DFT results

With r²SCAN+U, we obtain for InMnAgCl6 [P4_2nm] a unit cell volume (18 atoms) of 439.9 Å³ and a volume per atom of 24.44 Å³.